At the HSE06 level, Li2CN2 (I4/mmm) (+3% biaxial strain in the (001) plane) shows a calculated band gap of 4.83 eV.
According to PBEsol, L12 YPt3 (Pm-3m) (+1% biaxial strain in the (001) plane) has an electronic density of states near the Fermi level (within about 0.2 eV) of 0.696 states/eV per atom, a Fermi velocity averaged over the Fermi surface of 4.014 10⁵ m/s, an intraband plasma frequency ωp (isotropic average) of 4.924 eV, a basal-plane Drude plasma energy ħω_p of 4.896 eV, a c-axis Drude plasma frequency of 4.979 eV and a ρ0λ averaged over transport directions of 10.40 10⁻¹⁶ Ω m².
According to r2SCAN, Al2 Co4 Ta1 Ti1 (P4/mmm) has a maximum local magnetic moment of 1.02 μB, a magnetisation μ0M of 0.35 T, an abs(P(EF)) of 100 % and an energy advantage of parallel spin alignment over the best alternative arrangement of 7.7 meV per magnetic atom.
According to PET-MAD-S 1.6 (machine-learned potential), Ag1 Li2 O4 V1 (P-6m2) has a lowest q = 0 optical phonon frequency ν_opt (minus sign if imaginary) of -139.3 cm-1.